Simulation summary

Within r2SCAN, with independent particles, BaOsIrB2 in Fdd2, no. 43 is found to have a k_film(248 nm) of 1.77 and an index of refraction of the film at 248 nm of 2.18. Within r2SCAN, with independent particles, MgTi2N3 in Fddd, no. 70 is found to have a k_film(248 nm) of 1.42 and an index of refraction of the film at 248 nm of 2.87. Within r2SCAN with the gap of HSE06, with independent particles, Al2VO5 in Cmcm, no. 63 is found to have a k_film(248 nm) of 0.22 and an index of refraction of the film at 248 nm of 2.40.